According to r2SCAN meta-GGA, the MgVN2 (10-10) surface (space group R-3m, no. 166) (5.0 Å slab) has a net moment of 0.16 μB/atom.
At the r2SCAN meta-GGA level, Nb6MoCo (space group I4/mmm) shows a net moment of 0.10 μB/atom.
At the DFT-LDA level, TiMn2S6 (space group C2/m, no. 12) shows a net moment of 0.59 μB/atom.
At the r2SCAN meta-GGA level, MnCu2Ag2ZnAl2 (space group P4mm, no. 99) ((1+1) SL) shows a net moment of 0.49 μB/atom.
According to r²SCAN+rVV10, La3Zn4Si4 (space group Immm, no. 71) has a net moment of 0.00 μB/atom.
At the r²SCAN+rVV10 level, Ni2HfZrS6 (space group P-3m1, no. 164) (remark: the magnetic order is undecided) shows a net moment of 0.13 μB/atom.
At the r2SCAN meta-GGA level, TlYbZnCl7 (space group Cm, no. 8) (remark: the magnetic order is undecided) shows a net moment of 0.00 μB/atom.
At the r2SCAN meta-GGA level, AgMgP2O7 (space group C2) shows a net moment of 0.00 μB/atom.
At the r2SCAN meta-GGA level, TaCo3B2 (space group Imma, no. 74) shows a net moment of 0.00 μB/atom.
According to r²SCAN+rVV10, CdBe4Te5 (space group Pmn21, no. 31) has a net moment of 0.00 μB/atom.
According to r²SCAN+rVV10, Y4GeBi2 (space group I-42d) has a net moment of 0.28 μB/atom.
At the r²SCAN+rVV10 level, CrTeBr (space group Pmmn, no. 59) (remark: the magnetic order is undecided) shows a net moment of 1.02 μB/atom.